Calculations on Pt5GaP (P4/mmm) with HSE06 hybrid DFT yield a calculated band gap Eg of 0.00 eV.